Computed values

[DFT (PBEsol)] BaGe2 (space group P6/mmm, No. 191) (remark: doubtful): mean Fermi speed = 5.346 10⁵ m/s